Computed values

We ran r2SCAN meta-GGA on Ba4TaAs4 (P42/nmc) and found that its average spin moment per Ta atom including induced moments is 0.96 μB.